Calculated properties

Compound; Space group; Functional; Result
Mg₅PtAu₄; P4/mmm; r2SCAN; Fermi-level density of states g(EF) in the presence of SOC 0.28 per eV per atom
Zr₃SbSe₈; R3̄m; r2SCAN+rVV10; Fermi-level density of states g(EF) in the presence of SOC 0.20 per eV per atom
Nd2Re3Si5; P4/mnc; r2SCAN; Fermi-level density of states g(EF) in the presence of SOC 0.36 per eV per atom
Ni₁₅Zn₄Sb; P4/mmm; r2SCAN; Fermi-level density of states g(EF) in the presence of SOC 0.59 per eV per atom
Ca₃Ag₂AuIn₃; P6̄2m; r2SCAN; Fermi-level density of states g(EF) in the presence of SOC 0.54 per eV per atom
Y2Zn5Sn; Cmcm; r2SCAN; Fermi-level density of states g(EF) in the presence of SOC 0.34 per eV per atom
La₄Ir₃; I4̄3d; r2SCAN; "Fermi-level density of states g(EF) in the presence of SOC 0.61 per eV per atom; cohesive energy with SOC 5.66 eV per atom"
TaNiB; Pnma; r2SCAN; "Fermi-level density of states g(EF) in the presence of SOC 0.08 per eV per atom; cohesive energy with SOC 6.76 eV per atom"
Cu₃Sc₄Te₈; Imm2; r2SCAN+rVV10; Fermi-level density of states g(EF) in the presence of SOC 0.20 per eV per atom
Ag₃OsBr₉; Cc; r2SCAN+rVV10; Fermi-level density of states g(EF) in the presence of SOC 0.41 per eV per atom
ZrReSi; P6̄2m; r2SCAN; Fermi-level density of states g(EF) in the presence of SOC 0.27 per eV per atom
KPdSb₂; R3m; r2SCAN+rVV10; Fermi-level density of states g(EF) in the presence of SOC 0.28 per eV per atom
Y₂Pd₉Te; P4/mmm; r2SCAN; Fermi-level density of states g(EF) in the presence of SOC 0.43 per eV per atom
TiV₄W; F4̄3m; r2SCAN; "Fermi-level density of states g(EF) in the presence of SOC 1.47 per eV per atom; cohesive energy with SOC 5.14 eV per atom"
Hf₂WAl₃; R3̄m; r2SCAN; "Fermi-level density of states g(EF) in the presence of SOC 0.57 per eV per atom; cohesive energy with SOC 5.47 eV per atom"
MnIr₆In₅; Cmmm; r2SCAN; Fermi-level density of states g(EF) in the presence of SOC 0.18 per eV per atom
Hf2FeAl3; R-3m; r2SCAN; "Fermi-level density of states g(EF) in the presence of SOC 0.65 per eV per atom; cohesive energy with SOC 5.03 eV per atom"
Hf3CuC; Cmcm; r2SCAN; "Fermi-level density of states g(EF) in the presence of SOC 0.39 per eV per atom; cohesive energy with SOC 6.47 eV per atom"
Ca₃Pt₉B₂As; P3̄m1; r2SCAN; Fermi-level density of states g(EF) in the presence of SOC 0.28 per eV per atom
Zr3SnB; Cmcm; r2SCAN; Fermi-level density of states g(EF) in the presence of SOC 0.52 per eV per atom
Fr₂In(IO₃)₆; R3̄; r2SCAN; Fermi-level density of states g(EF) in the presence of SOC 0.41 per eV per atom
Ca3Au2Al3; Pnma; r2SCAN; Fermi-level density of states g(EF) in the presence of SOC 0.57 per eV per atom
Ba4LuPt3O12; C2/m; r2SCAN; Fermi-level density of states g(EF) in the presence of SOC 0.45 per eV per atom
Sc₂TaRu₃; Cmmm; r2SCAN; "Fermi-level density of states g(EF) in the presence of SOC 0.28 per eV per atom; cohesive energy with SOC 6.33 eV per atom"
Ni14AlSb; P4/mmm; r2SCAN; Fermi-level density of states g(EF) in the presence of SOC 1.13 per eV per atom
CrVTe₄; C2/m; r2SCAN+rVV10; Fermi-level density of states g(EF) in the presence of SOC 0.43 per eV per atom
Ir3PtAl4; P4/mmm; r2SCAN; "Fermi-level density of states g(EF) in the presence of SOC 0.18 per eV per atom; cohesive energy with SOC 5.82 eV per atom"
TaV3Mo4; Pmmm; r2SCAN; Fermi-level density of states g(EF) in the presence of SOC 0.64 per eV per atom
ScHf₃Rh₄; Pmmm; r2SCAN; "Fermi-level density of states g(EF) in the presence of SOC 0.71 per eV per atom; cohesive energy with SOC 6.33 eV per atom"
Sr₂AgAu₃As₄; P4̄m2; r2SCAN; Fermi-level density of states g(EF) in the presence of SOC 0.36 per eV per atom
SrGa₂Sb₂; R3̄m; r2SCAN+rVV10; Fermi-level density of states g(EF) in the presence of SOC 0.017 per eV per atom
LaCoSb3; Pbcm; r2SCAN; Fermi-level density of states g(EF) in the presence of SOC 0.41 per eV per atom